First-principles data

compound & symmetry & functional & remark & result \\
\hline
LiO4TiV & Pmn2_1, No. 31 & r2SCAN+U & - & total spin moment per formula unit 0.00 μB \\
zinc orthostannate & R-3, No. 148 & HSE06 hybrid DFT & - & magnetic moment per formula unit 0.00 μB \\
Ca2MnAs2 & Ibam & r2SCAN+rVV10 & - & net magnetic moment 0.00 μB/formula unit \\
Ca2Cr15Ga2 & R-3m, No. 166 & DFT (PBE) & - & total spin moment 0.00 μB/formula unit \\
B3CuNb5 & P4/mbm, No. 127 & r2SCAN meta-GGA & - & net magnetic moment 0.00 μB per formula unit \\
MnPt7 & Fm-3m, No. 225 & HSE06 hybrid DFT & not the ground state & magnetic moment 7.08 μB/formula unit \\
potassium plumbate & P6_3/mcm, No. 193 & r2SCAN meta-GGA & - & total magnetic moment per formula unit 0.00 μB \\
CCuSr & Pmmn, No. 59 & r2SCAN meta-GGA & - & net moment 0.00 μB/formula unit \\